Calculated properties

Compound & Symmetry & Method & Remark & BSE-calculated cross-section σ at the first peak of the nitrogen K-edge NEXAFS spectrum [Mb] \\
\hline
orthorhombic ZnSiN$_2$ & Pna2$_1$, No. 33 & the Bethe-Salpeter equation for an X-ray absorption spectrum (on r2SCAN's bands) & at one of N's 2 sites & 2.36 \\